Sc4TeS2 in Cmcm / r2SCAN / states at the Fermi level: 0.60 per eV per atom
W3O6(BO3)2 in P1 / r2SCAN+U / net magnetic moment: 0.00 μB per atom
WBr2Cl2 in #12 / r2SCAN+U+rVV10 / energy above hull: 23 meV/atom / density: 5.12 g/cm³
NaCa2GaF8 in #65 / r2SCAN / energy above hull: 47 meV/atom / cohesive energy: 4.83 eV/atom / density: 3.18 g/cm³
double perovskite Ba2InTaO6, holes / r2SCAN + spin-orbit coupling / Seebeck coefficient at 300 K (doping 1e+18 per cm³): 748 μV/K / Seebeck coefficient at 300 K (doping 1e+19 per cm³): 550 μV/K / Seebeck coefficient at 300 K (doping 1e+20 per cm³): 353 μV/K / Seebeck coefficient at 300 K (doping 1e+21 per cm³): 166 μV/K
EuSe2 in #140 / optB86b-vdW / volume: 25.3 Å³ per atom
LaPd4Al3 in #166 / optB88-vdW / density of states within about 0.2 eV of the Fermi level: 0.532 states/eV per atom
Ba2NiRh in #160 / r2SCAN / density: 5.31 g/cm³ / energy above competing phases: -8 meV/atom / cohesive energy: 3.72 eV/atom / states at Fermi level: 0.33 per eV per atom